LAO (LaAlO3) (space group P-1) by r2SCAN shifted to the HSE06 gap -> refractive index at long wavelengths 1.77, electronic permittivity 3.14, refractive index at 589 nm 1.80, birefringence at long wavelengths 0.031, birefringence at 589 nm 0.033, Abbe number 49; vs expt.: LaAlO3 (R-3c): refractive index 2 (single crystal, at 611 nm); LaAlO3 (phase not stated): electronic permittivity 4
RbLiNpCl6 (space group P-31c) by r2SCAN+rVV10 shifted to the HSE06 gap -> refractive index at long wavelengths 1.65, electronic permittivity 2.74, refractive index at 589 nm 1.68, birefringence at long wavelengths 0.014, birefringence at 589 nm 0.017, Abbe number 36
MgO6Se2Tl2 (space group R-3m) by r2SCAN shifted to the HSE06 gap + SOC -> refractive index at long wavelengths 2.11, electronic permittivity 4.46, refractive index at 589 nm 2.19, birefringence at long wavelengths 0.049, birefringence at 589 nm 0.039, Abbe number 19
LiTaOsSn (space group F-43m) by r2SCAN shifted to the HSE06 gap + SOC -> refractive index at long wavelengths 4.25, electronic permittivity 18.1, refractive index at 589 nm 5.71, onset of direct absorption at 1 per μm 1.88 eV, computed onset above band gap 0.74 eV, onset of direct absorption at 10 per μm 1.90 eV
Zr2Pd2AlBi (space group I-42d) by r2SCAN shifted to the HSE06 gap + SOC -> refractive index at long wavelengths 4.49, electronic permittivity 20.1, refractive index at 589 nm 5.25, birefringence at long wavelengths 0.033, birefringence at 589 nm 0.331, onset of direct absorption at 1 per μm 0.92 eV
C2H10N2O6P2Zn2 (space group P21/c) by r2SCAN+rVV10 shifted to the HSE06 gap -> refractive index at long wavelengths 1.59, electronic permittivity 2.52, refractive index at 589 nm 1.60, birefringence at long wavelengths 0.021, birefringence at 589 nm 0.021, Abbe number 67
Cl5Li2Ni (space group Cmcm) by r2SCAN+U+rVV10 shifted to the HSE06 gap -> refractive index at long wavelengths 2.42, electronic permittivity 5.84, refractive index at 589 nm 1.84, birefringence at long wavelengths 0.877, birefringence at 589 nm 0.160, onset of direct absorption at 1 per μm 1.25 eV
BrO4TcY (space group C2/m) by r2SCAN shifted to the HSE06 gap -> refractive index at long wavelengths 2.09, electronic permittivity 4.39, refractive index at 589 nm 2.19, birefringence at long wavelengths 0.210, birefringence at 589 nm 0.247, onset of direct absorption at 1 per μm 2.42 eV
CdK2O6Se2 (space group R-3m) by r2SCAN shifted to the HSE06 gap -> refractive index at long wavelengths 1.77, electronic permittivity 3.14, refractive index at 589 nm 1.80, birefringence at long wavelengths 0.143, birefringence at 589 nm 0.155, Abbe number 40
O6Ta3Ti (space group R-3) by r2SCAN+U shifted to the HSE06 gap -> refractive index at long wavelengths 3.02, electronic permittivity 9.12, refractive index at 589 nm 3.10, birefringence at long wavelengths 0.243, birefringence at 589 nm 0.323, onset of direct absorption at 1 per μm 1.36 eV
K2NiF4-type F4MgRb2 (space group I4/mmm) by r2SCAN shifted to the HSE06 gap -> refractive index at long wavelengths 1.44, electronic permittivity 2.07, refractive index at 589 nm 1.44, birefringence at long wavelengths 0.001, birefringence at 589 nm 0.001, Abbe number 110
ordered Mg0.25Hg0.75Te (space group Pmn21) by r2SCAN+rVV10 shifted to the HSE06 gap -> refractive index at long wavelengths 3.02, electronic permittivity 9.13, refractive index at 589 nm 3.33, birefringence at long wavelengths 0.013, birefringence at 589 nm 0.064, onset of direct absorption at 1 per μm 0.89 eV
Hf3N2O3 (space group Cm) by r2SCAN shifted to the HSE06 gap -> refractive index at long wavelengths 2.19, electronic permittivity 4.80, refractive index at 589 nm 2.25, birefringence at long wavelengths 0.039, birefringence at 589 nm 0.045, Abbe number 28
Br6Fr2Ta (space group Fm-3m) by r2SCAN+rVV10 shifted to the HSE06 gap -> refractive index at long wavelengths 2.07, electronic permittivity 4.30, refractive index at 589 nm 1.83, onset of direct absorption at 1 per μm 1.40 eV, computed onset above band gap 0.11 eV, onset of direct absorption at 10 per μm 1.41 eV
Cl8Pb3Ra (space group Pm-3m) by r2SCAN shifted to the HSE06 gap + SOC -> refractive index at long wavelengths 2.02, electronic permittivity 4.06, refractive index at 589 nm 2.09, Abbe number 20, onset of direct absorption at 1 per μm 4.24 eV, computed onset above band gap 0.53 eV
Li4CoSiO6 (space group C2) by r2SCAN+U shifted to the HSE06 gap -> refractive index at long wavelengths 2.14, electronic permittivity 4.58, refractive index at 589 nm 2.28, birefringence at long wavelengths 0.262, birefringence at 589 nm 0.345, Abbe number 9.7
Cr5O2(PO4)2 (space group P-1) by r2SCAN+U shifted to the HSE06 gap -> refractive index at long wavelengths 1.84, electronic permittivity 3.37, refractive index at 589 nm 1.87, birefringence at long wavelengths 0.052, birefringence at 589 nm 0.061, Abbe number 30
Fr3Sb2Cl9 (space group P-3m1) by r2SCAN+rVV10 shifted to the HSE06 gap -> refractive index at long wavelengths 2.00, electronic permittivity 4.00, refractive index at 589 nm 2.12, birefringence at long wavelengths 0.005, birefringence at 589 nm 0.017, Abbe number 9.2
CoSe3TlZr (space group P21/m) by r2SCAN+rVV10 shifted to the HSE06 gap -> refractive index at long wavelengths 3.24, electronic permittivity 10.5, refractive index at 589 nm 3.74, birefringence at long wavelengths 0.434, birefringence at 589 nm 0.634, onset of direct absorption at 1 per μm 1.17 eV
LiTl(NO3)2 (space group C2/c) by r2SCAN shifted to the HSE06 gap -> refractive index at long wavelengths 1.78, electronic permittivity 3.17, refractive index at 589 nm 1.82, birefringence at long wavelengths 0.287, birefringence at 589 nm 0.312, Abbe number 27
Cs3F9Pb2Sr (space group P-3m1) by r2SCAN shifted to the HSE06 gap -> refractive index at long wavelengths 1.61, electronic permittivity 2.59, refractive index at 589 nm 1.63, birefringence at long wavelengths 0.000, birefringence at 589 nm 0.000, Abbe number 38
BeHgSe2 (space group I-42d) by r2SCAN shifted to the HSE06 gap -> refractive index at long wavelengths 2.73, electronic permittivity 7.48, refractive index at 589 nm 3.12, birefringence at long wavelengths 0.175, birefringence at 589 nm 0.274, onset of direct absorption at 1 per μm 1.97 eV
GeLi2PbS4 (space group I-42m) by r2SCAN shifted to the HSE06 gap -> refractive index at long wavelengths 2.56, electronic permittivity 6.55, refractive index at 589 nm 2.78, birefringence at long wavelengths 0.008, birefringence at 589 nm 0.016, Abbe number 8.5
FeZr2S4 (space group Cm) by r2SCAN shifted to the HSE06 gap -> refractive index at long wavelengths 3.88, electronic permittivity 15.1, refractive index at 589 nm 2.72, birefringence at long wavelengths 0.157, birefringence at 589 nm 0.638, onset of direct absorption at 1 per μm 0.81 eV
Cd4Te3Se (space group R3m) by r2SCAN+rVV10 shifted to the HSE06 gap -> refractive index at long wavelengths 2.65, electronic permittivity 7.04, refractive index at 589 nm 2.86, birefringence at long wavelengths 0.017, birefringence at 589 nm 0.028, onset of direct absorption at 1 per μm 1.28 eV
GeLi4O6Pt (space group C2) by r2SCAN shifted to the HSE06 gap -> refractive index at long wavelengths 2.03, electronic permittivity 4.11, refractive index at 589 nm 2.08, birefringence at long wavelengths 0.128, birefringence at 589 nm 0.144, Abbe number 30
Li2CeUF8 (space group I-4) by r2SCAN+U shifted to the HSE06 gap -> refractive index at long wavelengths 1.56, electronic permittivity 2.43, refractive index at 589 nm 1.60, birefringence at long wavelengths 0.051, birefringence at 589 nm 0.090, onset of direct absorption at 1 per μm 2.64 eV
CdCsF4K (space group I4mm) by r2SCAN shifted to the HSE06 gap -> refractive index at long wavelengths 1.49, electronic permittivity 2.21, refractive index at 589 nm 1.50, birefringence at long wavelengths 0.006, birefringence at 589 nm 0.006, Abbe number 75
BiCsSe2 (space group R-3m) by r2SCAN shifted to the HSE06 gap + SOC -> refractive index at long wavelengths 3.09, electronic permittivity 9.55, refractive index at 589 nm 3.71, birefringence at long wavelengths 0.344, birefringence at 589 nm 0.561, onset of direct absorption at 1 per μm 1.57 eV
C14H13NO5 (space group P-1) by r2SCAN+rVV10 shifted to the HSE06 gap -> refractive index at long wavelengths 1.78, electronic permittivity 3.18, refractive index at 589 nm 1.84, birefringence at long wavelengths 0.387, birefringence at 589 nm 0.451, Abbe number 18
GeSe4Sr2 (space group P21) by r2SCAN+rVV10 shifted to the HSE06 gap -> refractive index at long wavelengths 2.37, electronic permittivity 5.61, refractive index at 589 nm 2.53, birefringence at long wavelengths 0.017, birefringence at 589 nm 0.014, onset of direct absorption at 1 per μm 2.65 eV
monoclinic indium vanadate (space group C2/m) by r2SCAN shifted to the HSE06 gap -> refractive index at long wavelengths 1.99, electronic permittivity 3.95, refractive index at 589 nm 2.04, birefringence at long wavelengths 0.097, birefringence at 589 nm 0.106, Abbe number 27